Compound  Space group  Case  Functional  Remark  Result
ScMg₂In₅  #139  -  r²SCAN  -  formation energy -0.20 eV/atom
Mg2Ir5SnB2  P4/mbm  -  r²SCAN  -  unscreened plasma energy of free electrons 3.75 eV; least unscreened plasma energy over polarisations 3.13 eV; lowest plasmon 20.79 eV; sunlight absorbed by an opaque piece 49 %; daylight through a 10 nm film 24 %; width of hyperbolic range 0.00 eV
RuCo₃Ni₃  #160  under biaxial strain of +0.75% in the (0001) plane  PET-OMat-S (machine-learned potential)  -  volume 11.5 Å³/atom
Ca₂OsH₆  #225  -  r²SCAN  -  mean on site force constant (Ca) 93 N/m; mean on site force constant (Os) 531 N/m; mean on site force constant (H) 89 N/m
Ba₃Y₂WO₉  #71  -  r²SCAN  -  mean Bader charge (Ba) 1.59 e; mean Bader charge (Y) 2.19 e; mean Bader charge (W) 3.14 e; mean Bader charge (O) -1.37 e
C19H13IN2O2  P21  -  r²SCAN+rVV10  -  distance to the next valence band 0.00 eV
CsYCrCl₆  #5  -  r²SCAN+U+rVV10  -  energy above hull 50 meV/atom; density 2.72 g/cm³
InSi₂₃  #223  -  r²SCAN  without LO-TO splitting  highest zone-center phonon 470 cm-1
sodium lithium tetraborate  #43  -  r²SCAN  signs depend on the cell's orientation  ions' part of the Pockels coefficient (r23) 0.69 pm/V; ions' part of the Pockels coefficient (r51) 0.44 pm/V; ions' part of the Pockels coefficient (r42) 0.50 pm/V; ions' part of the Pockels coefficient (r33) -0.05 pm/V; ions' part of the Pockels coefficient (r13) 0.12 pm/V
Ba2Mg6Ge3  P-62m  -  r²SCAN  -  nearest neighbours (Mg–Ge) 2.70 Å; nearest neighbours (Ba–Mg) 3.52 Å
Y₂CuAuAl₆  #99  -  PBEsol+SOC  -  highest phonon energy 49 meV
Sr₃SmRhO₆  #167  -  r²SCAN  -  field gradient Vzz (Sr) 4.60 ×10²¹ V/m²; field gradient's asymmetry (Sr) 0.93; quadrupole coupling size (Sr) 33.9 MHz; highest NQR line (Sr) 5.24 MHz; field gradient Vzz (Rh) 3.16 ×10²¹ V/m²; field gradient's asymmetry (Rh) 0.00
C₂₀H₁₂Ag₂O₄  #15  -  r²SCAN+rVV10  -  layer strain when freed 0.0 %; layer spacing in the crystal 7.55 Å; shortest contact between layers 2.03 Å
KNa₂SbI₆  #146  -  r²SCAN+rVV10  -  volume 40.3 Å³/atom
BaMn2Bi2  I4/mmm  at 300 K  r²SCAN+rVV10  -  lattice thermal conductivity within one 100 nm grain (a) 1.4 W/(m K); lattice thermal conductivity within one 100 nm grain (b) 1.4 W/(m K); lattice thermal conductivity within one 100 nm grain (c) 0.84 W/(m K)
CrMnRhGa  #216  -  r²SCAN  -  absorption of a small sphere in water (400 to 700 nm) 12 μm²/μm³; absorption of a small sphere in water (700 to 1350 nm) 5.8 μm²/μm³
K₄OsO₆  #167  -  r²SCAN+SOC  -  valence spin splitting 0.00 meV; valence spin splitting coefficient α 0.00 eV Å; conduction spin splitting 0.00 meV; conduction spin splitting coefficient α 0.00 eV Å
MnPbTeO₆  #149  substitutional F impurity at the O site, doped with 2.78% fluorine  HSE  not the ground state  calculated widest gap near the Fermi level 2.361 eV; calculated gap between filled and empty levels 2.361 eV; net spin moment of the cell 19 μB; largest spin moment on one atom 3.467 μB
Ta4W3  I4/mmm  -  r²SCAN  -  elastic constant (C11) 361 GPa; elastic constant (C12) 198 GPa; elastic constant (C13) 183 GPa; elastic constant (C33) 343 GPa; elastic constant (C44) 71.3 GPa; elastic constant (C66) 71.6 GPa
Hg₃AsSe₄Br  #186  -  r²SCAN+rVV10  -  mean on site force constant (Hg) 73 N/m; mean on site force constant (As) 158 N/m; mean on site force constant (Se) 120 N/m; mean on site force constant (Br) 29 N/m
Ba₃Hf₂O₅S₂  #139  -  r²SCAN  -  mean phonon frequency (Ba) 103 cm-1; mean phonon frequency (Hf) 149 cm-1; mean phonon frequency (O) 357 cm-1; mean phonon frequency (S) 239 cm-1
clinopyroxene CaMgGe₂O₆  -  -  r²SCAN  -  formation energy -2.46 eV/atom
YAl₃V₄O₁₆  #148  spin polarization neglected  r²SCAN+rVV10  -  volume 12.0 Å³/atom
MnIr₃  #221  -  rMS-RPBEl  -  magnetic moment 0.55 μB/atom